First-principles data

At the DFT (PBEsol) level, B1 HgTe shows a volume of the conventional unit cell (8 atoms) of 217.1 Å³ and a volume per atom of 27.14 Å³.
At the DFT (PBE) level, TlAlPt4P3I3 (P3m1, trigonal) (remark: doubtful: it relaxed to a cell whose proportions differ from the given one's by over 8%) shows a conventional cell volume of 288.5 Å³ and a number of formula units Z of 1.